Within HSE06 + spin-orbit coupling, HgAg₂SiS₄ (I4̄2m, No. 121) is found to have a Seebeck tensor component S_aa at 900 K without doping of -541 μV/K and an undoped c-axis Seebeck coefficient at 900 K of -801 μV/K.

Within HSE06 + spin-orbit coupling, rhombohedral BiI₃ is found to have a Seebeck tensor component S_aa at 900 K without doping of -577 μV/K and an undoped c-axis Seebeck coefficient at 900 K of -302 μV/K.

Within r2SCAN + spin-orbit coupling, SnHgCu₂Te₂S₂ (Fmm2, No. 42) (remark: The undoped crystal's own electrons and holes change the coefficient by 10 μV/K or more up to 10²⁰ per cm³ at 300 K, up to 10²⁰ at 600 K and up to 10²¹ at 900 K, and the second set's often at heavier doping and lower temperature too. Those values, of which some even have their sign reversed, hang on the overlap, and on giving electrons and holes the same relaxation time. r2SCAN can close a real gap. HSE06 gives these bands a gap of 0.23 eV) is found to have an undoped c-axis Seebeck coefficient at 300 K of 12 μV/K, an undoped c-axis Seebeck coefficient at 600 K of -10 μV/K and an undoped c-axis Seebeck coefficient at 900 K of -33 μV/K.

Within HSE06 + spin-orbit coupling, tetragonal WO₃ (P4/nmm, No. 129) is found to have a Seebeck tensor component S_aa at 900 K without doping of -684 μV/K.

BiSeI (Pnma, No. 62) was studied in r2SCAN + spin-orbit coupling (remark: The undoped crystal's own electrons and holes change the coefficient by 10 μV/K or more up to 10¹⁸ per cm³ at 900 K, and the second set's often at heavier doping and lower temperature too. Those values hang on the gap, and on giving electrons and holes the same relaxation time. r2SCAN usually makes a gap too narrow. HSE06 gives these bands a gap of 1.39 eV), where its intrinsic Seebeck coefficient at 600 K equals -313 μV/K and its intrinsic Seebeck coefficient at 900 K equals -254 μV/K.

Within r2SCAN + spin-orbit coupling, ordered PtSe₀.₅S₁.₅ (C2/m, No. 12) (remark: The undoped crystal's own electrons and holes change the coefficient by 10 μV/K or more up to 10¹⁹ per cm³ at 900 K, and the second set's often at heavier doping and lower temperature too. Those values, of which some even have their sign reversed, hang on the gap, and on giving electrons and holes the same relaxation time. r2SCAN usually makes a gap too narrow. HSE06 gives these bands a gap of 1.45 eV) is found to have an intrinsic Seebeck coefficient at 600 K of -430 μV/K and an intrinsic Seebeck coefficient at 900 K of -314 μV/K.

Within r2SCAN + spin-orbit coupling, Cu2CdGeSe2S2 (C2) (remark: The undoped crystal's own electrons and holes change the coefficient by 10 μV/K or more up to 10¹⁸ per cm³ at 600 K and up to 10¹⁹ at 900 K, and the second set's often at heavier doping and lower temperature too. Those values, of which some even have their sign reversed, hang on the gap, and on giving electrons and holes the same relaxation time. r2SCAN usually makes a gap too narrow. HSE06 gives these bands a gap of 1.18 eV) is found to have a thermopower S at 300 K (undoped, direction of third-highest electrical conductivity) of -599 μV/K, a thermopower S at 600 K (undoped, direction of third-highest electrical conductivity) of -261 μV/K and a thermopower S at 900 K (undoped, direction of third-highest electrical conductivity) of -162 μV/K.

GaAgTeSe (I2₁2₁2₁, No. 24) was studied in HSE06 + spin-orbit coupling, where its intrinsic Seebeck coefficient at 600 K equals -686 μV/K and its intrinsic Seebeck coefficient at 900 K equals -466 μV/K.

Within r2SCAN + spin-orbit coupling, Mg₂Ba₂P₃ (C2/m, No. 12) (remark: The undoped crystal's own electrons and holes change the coefficient by 10 μV/K or more up to 10¹⁸ per cm³ at 600 K and up to 10¹⁹ at 900 K, and the second set's often at heavier doping and lower temperature too. Those values, of which some even have their sign reversed, hang on the gap, and on giving electrons and holes the same relaxation time. r2SCAN usually makes a gap too narrow. HSE06 gives these bands a gap of 0.94 eV) is found to have a thermopower S at 300 K (undoped, direction of third-highest electrical conductivity) of -550 μV/K, a thermopower S at 600 K (undoped, direction of third-highest electrical conductivity) of -409 μV/K and a thermopower S at 900 K (undoped, direction of third-highest electrical conductivity) of -316 μV/K.

Within r2SCAN + spin-orbit coupling, Nb₁₃CuO₃₃ (C2/m, No. 12) (remark: The undoped crystal's own electrons and holes change the coefficient by 10 μV/K or more up to 10¹⁹ per cm³ at 900 K, and the second set's often at heavier doping and lower temperature too. Those values, of which some even have their sign reversed, hang on the gap, and on giving electrons and holes the same relaxation time. r2SCAN usually makes a gap too narrow. HSE06 gives these bands a gap of 1.95 eV; The holes are so heavy that they may hop rather than move in bands, which the calculation assumes) is found to have an intrinsic Seebeck coefficient at 600 K of -670 μV/K and an intrinsic Seebeck coefficient at 900 K of -464 μV/K.

Within r2SCAN + spin-orbit coupling, AuCaAs (P6₃/mmc, No. 194) (remark: The undoped crystal's own electrons and holes change the coefficient by 10 μV/K or more up to 10²⁰ per cm³ at 300 K, up to 10²⁰ at 600 K and up to 10²⁰ at 900 K, and the second set's often at heavier doping and lower temperature too. Those values hang on the overlap, and on giving electrons and holes the same relaxation time. r2SCAN can close a real gap) is found to have an intrinsic Seebeck coefficient at 300 K of 29 μV/K, an intrinsic Seebeck coefficient at 600 K of 17 μV/K and an intrinsic Seebeck coefficient at 900 K of 6 μV/K.

Within r2SCAN + spin-orbit coupling, Ca2PdF6 (Cmce) (remark: The undoped crystal's own electrons and holes change the coefficient by 10 μV/K or more up to 10¹⁸ per cm³ at 900 K, and the second set's often at heavier doping and lower temperature too. Those values hang on the gap, and on giving electrons and holes the same relaxation time. r2SCAN usually makes a gap too narrow. HSE06 gives these bands a gap of 3.76 eV; The holes are so heavy that they may hop rather than move in bands, which the calculation assumes) is found to have an undoped thermopower at 900 K with ∇T along b of -603 μV/K and an undoped c-axis Seebeck coefficient at 900 K of -738 μV/K.